| Crystal | Space group | Case | Functional | Remark | Result |
|---|---|---|---|---|---|
| tetragonal Ba-Ga-Bi compound BaGa$_{2}$Bi$_{2}$ | #139 | - | r²SCAN+rVV10 | - | formation energy per atom -0.43 eV per atom |
| orthorhombic Nb-Ni compound NbNi$_{3}$ | #59 | - | r²SCAN | - | partial DOS of Nb 4d states at E$_{F}$ per eV and Nb atom 0.64; partial DOS of Ni 3d states at E$_{F}$ per eV and Ni atom 0.51 |
| rhombohedral magnesium mercury sulfide (MgHgS$_{2}$) | #160 | (01$\bar{1}$8) surface, HgS (out of MgHgS$_{2}$) termination above MgHgS$_{2}$, from the bulk band edges | r²SCAN | - | surface ionization energy 6.20 eV |
| orthorhombic radium plutonium oxide (RaPuO$_{4}$) | #57 | - | r²SCAN+U | - | magnetic moment at the Pu site 1.89 μ_B |
| rhombohedral SrHf(BO$_{3}$)$_{2}$(01$\bar{1}$2) surface | #148 | - | r²SCAN | - | specific surface energy 0.78 J m⁻² |
| orthorhombic Ge$_{2}$TeSe | #26 | - | r²SCAN with spin–orbit coupling | The undoped crystal's own electrons and holes change the coefficient by 10 μV/K or more up to 10¹⁹ per cm³ at 600 K and up to 10²⁰ at 900 K, and the second set's often at heavier doping and lower temperature too. Those values hang on the gap, and on giving electrons and holes the same relaxation time. r2SCAN usually makes a gap too narrow. HSE06 gives these bands a gap of 0.36 eV | c-axis Seebeck coefficient α$_{c}$ (undoped, T = 300 K) 155 μV K⁻¹; c-axis Seebeck coefficient α$_{c}$ (undoped, T = 600 K) -21 μV K⁻¹; c-axis Seebeck coefficient α$_{c}$ (undoped, T = 900 K) -59 μV K⁻¹ |
| orthorhombic Ti-Fe-Zn compound Ti$_{2}$Fe$_{2}$Zn | #71 | - | r²SCAN | - | distance between nearest iron atoms 2.19 Å; Fe–Zn nearest-neighbor distance 2.46 Å; Ti–Fe nearest-neighbor distance 2.53 Å |
| tetragonal Na$_{4}$OI$_{2}$ | #139 | holes | r²SCAN with spin–orbit coupling | The holes are so heavy that they may hop rather than move in bands, which the calculation assumes | Seebeck coefficient (1e+18 cm⁻³ doping, 300 K) 729 μV K⁻¹; Seebeck coefficient (1e+19 cm⁻³ doping, 300 K) 531 μV K⁻¹; Seebeck coefficient (1e+20 cm⁻³ doping, 300 K) 338 μV K⁻¹; Seebeck coefficient (1e+21 cm⁻³ doping, 300 K) 170 μV K⁻¹ |
| rhombohedral sodium calcium ruthenium oxide (NaCa$_{3}$RuO$_{6}$) | #167 | - | r²SCAN | - | formation energy per atom -2.46 eV per atom |
| delafossite ScCuO$_{2}$ | #166 | - | GGA-PBEsol | - | bulk modulus B 148 GPa |
| orthorhombic CsCuO(100)/rhombohedral InGaZnO$_{4}$(11$\bar{2}$0) stack | - | - | r²SCAN+rVV10 | - | work of separation 0.991 J m⁻²; closest atomic contact across the interface 1.89 Å; interfacial dipole energy -1.88 eV |
| rhombohedral Y-Zn-In-Al compound Y$_{4}$Zn$_{2}$InAl | #166 | - | r²SCAN | - | formation energy per atom -0.47 eV per atom |
| BaY4Si3O13 | P63 | - | r²SCAN | - | Ba-site V$_{zz}$ -6.64 ×10²¹ V/m²; (V$_{xx}$ − V$_{yy}$)/V$_{zz}$ at the Ba site 0.00; Ba quadrupolar coupling magnitude 37.9 MHz; highest-frequency Ba NQR line 19.0 MHz; Si-site V$_{zz}$ 0.84 ×10²¹ V/m²; (V$_{xx}$ − V$_{yy}$)/V$_{zz}$ at the Si site 0.90 |
| tetragonal Y$_{4}$SiS$_{3}$(100) surface | #139 | - | r²SCAN | - | WF 2.74 eV |
| tetragonal Mg-Nb-Pt compound Mg$_{4}$NbPt$_{5}$ | #123 | - | r²SCAN | - | plasma frequency 5.73 eV; √⟨v_F²⟩ 7.76 ×10⁵ m/s; product of electrical resistivity ρ and carrier mean free path λ 12.8 ×10⁻¹⁶ Ω m²; lowest Drude plasma frequency 5.47 eV; largest principal value of ω$_{p}$ 5.86 eV; best-axis ρλ 12.0 ×10⁻¹⁶ Ω m² |
| hexagonal SrScSi$_{4}$N$_{7}$ | #186 | - | r²SCAN | - | Si–N nearest-neighbor distance 1.70 Å; Sc–N nearest-neighbor distance 2.20 Å; Sr–N nearest-neighbor distance 2.91 Å |